Task: estimate the r2SCAN+U+rVV10 result for MoSe$_6$ICl$_6$ in P-1.
Answer: magnitude of m$_s$(Mo) with SOC 0.90 μB and total spin moment (SOC included) 1.00 μB per formula unit

Q: What does PET-OMat-S (machine-learned potential) give for BiAg$_3$Te$_4$ in I4/mmm?
A: The ΔE$_f$ is -0.03 eV atom⁻¹.

Task: estimate the r2SCAN+rVV10 result for PS$_2$F in Pnna (at T = 300 K).
Answer: cubic force at classical thermal amplitudes (% of harmonic) 14, percentage contribution of four-phonon processes to the scattering of heat-carrying phonons 26 and coherence contribution to lattice thermal conductivity in percent 8

Task: estimate the r2SCAN, with faces that a learned potential relaxed and DFT didn't result for Sc$_4$NaN$_3$ in R-3m.
Answer: energy of formation of a 5 nm nanocrystal based on surface slabs optimised with an ML potential instead of DFT -1.433 eV atom⁻¹

Q: What does r²SCAN give for RhPdP in F-43m?
A: The σ$_{abs}$/V for a small spherical nanoparticle in water at λ = 400–700 nm is 21 μm²/μm³ and the σ$_{abs}$/V for a small spherical nanoparticle in water at λ = 700–1350 nm is 6.4 μm²/μm³.

Task: estimate the r2SCAN with HSE06 band edges result for LuSi on Ge(110).
Answer: φ$_{Bn}$ 0.555 eV and φ$_{Bp}$ 0.0979 eV

Task: estimate the r²SCAN result for InRh$_5$Zr$_2$B$_2$ in P4/mbm.
Answer: calculated energy band gap 0.00 eV

Q: What does r²SCAN give for Zr$_3$Te in P4/mmm?
A: The electron occupation of the 4d subshell per zirconium atom is 3.2, the Zr 4d-band center vs. E$_F$ (occupied states) is -1.48 eV, the electron occupation of the 5s subshell per tellurium atom is 1.6, the Te 5s-band center vs. E$_F$ (occupied states) is -13.01 eV, the electron occupation of the 5p subshell per tellurium atom is 4.2 and the Te 5p-band center vs. E$_F$ (occupied states) is -4.89 eV.

Task: estimate the r²SCAN result for Al$_3$ZnSc$_2$ in P6$_3$/mmc.
Answer: logarithmic volume derivative of the magnetic moment 3.94 and bulk modulus 92.2 GPa

Task: estimate the r²SCAN result for Zn$_5$PtRh$_4$ in P4/mmm.
Answer: N(E$_F$) with SOC 0.38 per eV per atom and spin-orbit-corrected cohesive energy E$_{coh}$ 3.83 eV atom⁻¹

Task: estimate the r²SCAN result for InSc$_2$S in R-3m.
Answer: electron–phonon coupling constant λ 0.32, relative contribution of the three lowest phonon branches to λ 46 %, superconducting critical temperature T$_c$ 0.00 K, T$_c$^aniso 0.00 K, γ (with electron-phonon mass enhancement) 6.1 mJ/(K² mol of formula units) and spin-summed density of states at the Fermi energy 0.49 per eV per atom

Q: What does r²SCAN give for BiGaCl6 in R-3?
A: The ΔE$_f$ is -1.14 eV atom⁻¹.

Q: What does r2SCAN+rVV10 give for LaCaSeS in R3m?
A: The ΔE$_f$ is -2.33 eV atom⁻¹.

Task: estimate the r²SCAN result for CaCuGe3 in C2/m.
Answer: CIE 1976 lightness 81, a* 0.00, yellowness (b*) 3 and CIE 1976 a,b chroma 3

Task: estimate the PET-OMat-S (machine-learned potential) result for GaFeInF$_6$ in C2.
Answer: bulk modulus B 34 GPa

Task: estimate the r²SCAN result for BiCaCsF$_6$ in Imma.
Answer: ΔE$_f$ -3.17 eV atom⁻¹

Task: estimate the SevenNet-l3i5 (machine-learned potential) result for Ca2PdPtN2 in Pmmm (remark: without LO-TO splitting).
Answer: top zone-centre optical mode 858 cm⁻¹

Q: What does r2SCAN+U give for Bi2MnF8 in C2/m?
A: The mean local plus induced spin moment per Mn atom is 5 μB.

Task: estimate the HSE result for MoCaBa$_2$O$_6$ in C2/m.
Answer: calculated energy band gap 3.54 eV

Task: estimate the r²SCAN result for RuK$_2$F$_8$ in C2/m.
Answer: m$_e$* (DOS) 28 m_0, CB effective density of states at 300 K 3.6e+21 cm⁻³, gap to the next-higher conduction band in the same spin channel 0.09 eV, valence band DOS mass 22 m_0, N$_V$ (300 K) 2.6e+21 cm⁻³ and E(VB) − E(VB−1) in the spin channel of the valence-band maximum 0.08 eV

Task: estimate the r²SCAN result for Zr$_5$C$_3$As$_2$ in R-3m.
Answer: unscreened plasma energy ħω_pl 4.0 eV, v$_F$,rms 0.49 ×10⁶ m/s, Allen–Dynes logarithmically averaged phonon energy 28 meV, Allen–Dynes root-mean-square phonon frequency ω$_2$ 37 meV, Eliashberg function moment 2∫ω α²F(ω) dω 700 meV² and λ-weighted median phonon energy 25 meV

Q: What does r²SCAN give for Ca6Cu2N in P21/c?
A: The electron occupation of the 3d subshell per copper atom is 9.9, the Cu 3d-band center vs. E$_F$ (occupied states) is -2.88 eV, the electron occupation of the 2p subshell per nitrogen atom is 4.9 and the N 2p-band center vs. E$_F$ (occupied states) is -2.64 eV.

Task: estimate the r2SCAN+rVV10 result for MoTa$_4$S$_{10}$ in Cm.
Answer: site-projected magnetic moment of Mo -0.04 μB

Q: What does r2SCAN + SOC give for ZnGa$_2$Te$_4$ (zinc gallium telluride) in P-42m (remark: The undoped crystal's own electrons and holes change the coefficient by 10 μV/K or more up to 10¹⁸ per cm³ at 900 K, and the second set's often at heavier doping and lower temperature too. Those values hang on the gap, and on giving electrons and holes the same relaxation time. r2SCAN usually makes a gap too narrow. HSE06 gives these bands a gap of 1.08 eV)?
A: The ratio of electrical conductivity to relaxation time at 600 K without doping is 0.0028 ×10¹⁸ per Ω m s and the ratio of electrical conductivity to relaxation time at 900 K without doping is 0.069 ×10¹⁸ per Ω m s.

Task: estimate the r2SCAN+rVV10 with HSE06 band edges result for MgO(100)/BaAgP(10-10).
Answer: valence band offset E$_v$(MgO) − E$_v$(BaAgP) -3.15 eV and conduction band offset E$_c$(MgO) − E$_c$(BaAgP) 2.81 eV

Task: estimate the r²SCAN result for Sr3Cu2Ag4 in C2/m.
Answer: partial DOS of Sr 4d states at E$_F$ per eV and Sr atom 0.42, partial DOS of Cu 3d states at E$_F$ per eV and Cu atom 0.051 and partial DOS of Ag 4d states at E$_F$ per eV and Ag atom 0.027

Q: What does r2SCAN + SOC give for electrons in CaMoN3 in C2/m (remark: The undoped crystal's own electrons and holes change the coefficient by 10 μV/K or more up to 10¹⁹ per cm³ at 900 K, and the second set's often at heavier doping and lower temperature too. Those values hang on the gap, and on giving electrons and holes the same relaxation time. r2SCAN usually makes a gap too narrow. HSE06 gives these bands a gap of 1.73 eV)?
A: The maximum S²σ/τ at 300 K is 25 ×10¹⁰ W/(m K² s), the maximum S²σ/τ at 600 K is 35 ×10¹⁰ W/(m K² s) and the maximum S²σ/τ at 900 K is 36 ×10¹⁰ W/(m K² s).

Task: estimate the r²SCAN result for SnPtSe in Pca2$_1$.
Answer: valence-band separation E$_{v1}$ − E$_{v2}$ 0.25 eV

Q: What does r2SCAN+rVV10 give for ordered InAs$_{0.5}$P$_{0.5}$ in I-42d?
A: The conduction-band effective mass is 0.05 m_0.

Task: estimate the r²SCAN result for Ru$_2$GeSb in Pmc2$_1$.
Answer: σ$_{abs}$/V for a small spherical nanoparticle in water at λ = 400–700 nm 9.9 μm²/μm³ and σ$_{abs}$/V for a small spherical nanoparticle in water at λ = 700–1350 nm 3.6 μm²/μm³

Q: What does r2SCAN with HSE06 band edges give for N on O's site in cristobalite-type BAsO4 in I-4 (remark: further charges may be stable)?
A: The luminescence band width at 300 K for capture of a hole by the defect with charge -1 is 0.80 eV.

Q: What does r²SCAN give for Ga$_2$ZnBaSi (101) in Imm2 (terminated by Zn over Ga)?
A: The workfunction is 4.33 eV.